Computed values

- AlAsSe$_{3}$(010) (Cmc2$_{1}$, #36): r2SCAN+rVV10 surface energy per unit area 0.14 J/m²
- I4mm BaSrTi2O6(100) [perovskite (110)] on Cmc21 BaMgF4(010): r2SCAN+rVV10 with HSE06 band edges valence band offset E$_{v}$(BaSrTi$_{2}$O$_{6}$) − E$_{v}$(BaMgF$_{4}$) 3.38 eV, conduction band offset E$_{c}$(BaSrTi$_{2}$O$_{6}$) − E$_{c}$(BaMgF$_{4}$) -2.77 eV
- Mg$_{3}$Cu$_{3}$In (R$\bar{3}$m, #166): HISS (remark: doubtful) density of states within about 0.2 eV of the Fermi energy 0.301 states/eV per atom
- Be$_{2}$C$_{3}$ (Pnnm, #58): DFT-PBEsol electron effective mass m* 0.35 m0
- Chevrel-phase TbMo$_{6}$S$_{8}$: DFT-r2SCAN Mo-site V$_{zz}$ 3.61 ×10²¹ V/m², asymmetry parameter η of the Mo EFG tensor 0.82, magnitude of the Mo quadrupole coupling constant 1.92 MHz, highest nuclear quadrupole resonance frequency of molybdenum 0.524 MHz
- Sc$_{5}$IrPt$_{4}$ (P4/mmm, #123): DFT-r2SCAN unscreened Drude plasma energy 6.29 eV, lowest bare plasma energy over all polarisations 5.60 eV, lowest bulk plasmon energy 12.18 eV, negative of the ratio of the real to the imaginary part of the permittivity at 633 nm 0.98, percentage of solar radiation absorbed by an opaque slab 35 %, luminous transmittance of a 10 nm thick film 54 %
- SrAu$_{2}$Zn$_{3}$ (P6/mmm, #191): DFT-r2SCAN bulk modulus B$_{0}$ 81 GPa
- Ni$_{7}$Ge$_{8}$ (P2/m, #10): DFT-r2SCAN bulk resistivity times mean free path along the axis where the product is largest 43.5 ×10⁻¹⁶ Ω m²
- CoB$_{2}$ (Pmmn, #59): DFT-r2SCAN average volume per atom 7.7 Å3/atom
- Y2Nb3Si4 (P41212): DFT-r2SCAN Si–Si nearest-neighbor distance 2.49 angstrom, shortest Nb–Si distance 2.59 angstrom, shortest Y–Si distance 2.84 angstrom
- Pb$_{4}$O(BO$_{3}$)(PO$_{4}$) (P2$_{1}$/c, #14), chlorine dopant on an oxygen site, Wyck. 4e, frac. coords [0.21, 0.72, 0.16]: DFT-HSE06 (remark: further charges may be stable) (-1/+1) CTL above the VBM 2.89 eV, (-1/+1) CTL below the CBM 1.02 eV
- Y$_{4}$Hf$_{3}$O$_{12}$ (P$\bar{1}$, #2), yttrium on the hafnium site, 2i site, fractional coordinates 0.11, 0.14, 0.91, growth regime where this defect forms most readily: r2SCAN with HSE06 band edges formation energy E$_{f}$ of the defect with charge 0 for a Fermi level at the top of the valence band 1.15 eV, formation energy E$_{f}$ of the defect with charge -1 for a Fermi level at the top of the valence band 2.29 eV
- Ni$_{7}$P$_{3}$ (R$\bar{3}$, #148): DFT-r2SCAN P-site V$_{zz}$ -2.49 ×10²¹ V/m², asymmetry parameter η of the P EFG tensor 0.67
- Ag$_{3}$TaS$_{4}$ (P$\bar{4}$3m, #215): r2SCAN+rVV10 and r2SCAN Fröhlich coupling constant α for electrons 0.221, electron-polaron binding energy E$_{b}$ 8.7 meV, m*$_{pol}$ (electron) 0.57 m0, hole–LO-phonon Fröhlich coupling α$_{h}$ 0.277, hole-polaron binding energy E$_{b}$ 11 meV, hole-polaron mass m$_{pol}$ 0.85 m0
- Ni$_{5}$PtSe$_{8}$ (F$\bar{4}$3m, #216): DFT-r2SCAN orbital-resolved DOS at E$_{F}$ for Ni 3d (eV⁻¹ per Ni atom) 0.54, orbital-resolved DOS at E$_{F}$ for Pt 5d (eV⁻¹ per Pt atom) 0.40, orbital-resolved DOS at E$_{F}$ for Se 4p (eV⁻¹ per Se atom) 0.38
- Ni5V2O8(OH)4 (C2/m): DFT-HSE06 largest sphere-integrated Ni moment magnitude 1.72 μB
- CuGaZrTe$_{3}$ (P2$_{1}$/m, #11): r2SCAN+rVV10 E$_{form}$ -0.55 eV/atom
- Sc$_{6}$AuIn$_{5}$ (Cmmm, #65): DFT-r2SCAN electron occupation of the 3d subshell per scandium atom 1.9, mean energy of the filled scandium 3d states measured from the Fermi level -1.50 eV, electron occupation of the 5d subshell per gold atom 9.6, mean energy of the filled gold 5d states measured from the Fermi level -4.84 eV, electron occupation of the 5s subshell per indium atom 1.2, mean energy of the filled indium 5s states measured from the Fermi level -5.92 eV
- K$_{2}$PdCl$_{4}$F$_{2}$ (I4/mmm, #139): DFT-r2SCAN average volume per atom 23.0 Å3/atom
- BaPt$_{2}$B (Ima2, #46): DFT-r2SCAN magnitude of the B quadrupole coupling constant 1.23 MHz, highest nuclear quadrupole resonance frequency of boron 0.617 MHz
- MgGeAs$_{2}$(100)/MgGeP$_{2}$(100), fit 3: r2SCAN+rVV10 with HSE06 band edges (remark: not checked against measurements) valence band offset E$_{v}$(MgGeAs$_{2}$) − E$_{v}$(MgGeP$_{2}$) 0.52 eV, conduction band offset E$_{c}$(MgGeAs$_{2}$) − E$_{c}$(MgGeP$_{2}$) -0.05 eV
- MgTi2C (P63/mmc), (10-10) surface, 13.3 Å film: PET-OMAD-S (machine-learned potential) surface energy per unit area 2.09 J/m²
- Hg$_{2}$Ta$_{2}$F$_{11}$ (C2/c, #15): DFT-r2SCAN effective mass of holes at 3° to the bc-plane normal 0.098 m0
- Th2S3-type Ti$_{2}$O$_{3}$, neutral titanium vacancy defect, under titanium-rich conditions: r2SCAN+rVV10 ΔE$_{f}$ 3.93 eV